tantalum pentoxide (Ta2O5) in Pbam, No. 55
functional: r2SCAN shifted to the HSE06 gap
n(0): 1.88
clamped-ion dielectric permittivity ε(∞): 3.53
real part of the complex refractive index at 589 nm: 1.92
Δn (long-wavelength limit): 0.080
birefringence (λ = 589 nm): 0.089
constringence: 29
expt.: Ta2O5 (phase not stated): refractive index = 2.27 (at 488 nm), electronic permittivity = 4.84 (refractive index squared)

KLiFeBr4 in I-4
functional: r2SCAN+U+rVV10 shifted to the HSE06 gap
n(0): 1.69
clamped-ion dielectric permittivity ε(∞): 2.84
real part of the complex refractive index at 589 nm: 1.72
Δn (long-wavelength limit): 0.076
birefringence (λ = 589 nm): 0.084
constringence: 32